Task: estimate the PET-MAD-S 1.6 (machine-learned potential) result for AsBiCa4Mg2Sb2 (Pm, no. 6).
Answer: lowest optical phonon at the zone centre (negative if imaginary) 60.75 cm⁻¹

Q: What does PBEsol give for HfIn2Sn (I-4m2)?
A: The lowest optical phonon at the zone centre (negative if imaginary) is 70.98 cm⁻¹.

Q: What does r2SCAN give for Ge5Si (P63mc, no. 186)?
A: The lowest optical phonon at the zone centre (negative if imaginary) is 42.88 cm⁻¹, the mean lattice thermal conductivity at 300 K is 44.25 W/(m K), the lattice thermal conductivity across the c axis at 300 K is 51.06 W/(m K), the lattice thermal conductivity along the c axis at 300 K is 30.62 W/(m K) and the mean lattice thermal conductivity at 300 K with a single isotope of each element is 51.17 W/(m K).

Task: estimate the PBEsol result for BePbSn2Te4 (P2/m, no. 10).
Answer: lowest optical phonon at the zone centre (negative if imaginary) -194.3 cm⁻¹

Task: estimate the PET-OMAD-S (machine-learned potential) result for CuRhScZr (F-43m, no. 216).
Answer: lowest optical phonon at the zone centre (negative if imaginary) 74.89 cm⁻¹

Q: What does r2SCAN give for Al6As5Sb (P3m1) (+3% biaxial strain in the (0001) plane)?
A: The lowest optical phonon at the zone centre (negative if imaginary) is 44.13 cm⁻¹, the mean lattice thermal conductivity at 300 K is 39.41 W/(m K), the lattice thermal conductivity across the c axis at 300 K is 47.88 W/(m K) and the mean lattice thermal conductivity at 300 K with a single isotope of each element is 39.77 W/(m K).

Q: What does HSE06 give for Ag2AsS3 (Imm2, no. 44) (biaxial ε_∥ = -4.5%, (100) plane) (remark: doubtful: it relaxed to a cell whose proportions differ from the given one's by over 8%)?
A: The lowest optical phonon at the zone centre (negative if imaginary) is 39.84 cm⁻¹.

Task: estimate the HSE06 result for Au2InLaO4 (P-3m1, no. 164).
Answer: lowest optical phonon at the zone centre (negative if imaginary) 27.84 cm⁻¹

Q: What does PBEsol give for D022 Ni3V (+1.12% shear, axes [100] and [001])?
A: The lowest optical phonon at the zone centre (negative if imaginary) is 213.0 cm⁻¹.

Q: What does MACE-MPA-0 (machine-learned potential) give for Ti2ZnN (P63/mmc)?
A: The lowest optical phonon at the zone centre (negative if imaginary) is 70.87 cm⁻¹.

Task: estimate the r2SCAN result for CdSb4Sn2Zn (I-4, no. 82).
Answer: lowest optical phonon at the zone centre (negative if imaginary) 41.84 cm⁻¹

Q: What does PBEsol give for SnGe12Si3 (P3m1)?
A: The lowest optical phonon at the zone centre (negative if imaginary) is 31.18 cm⁻¹.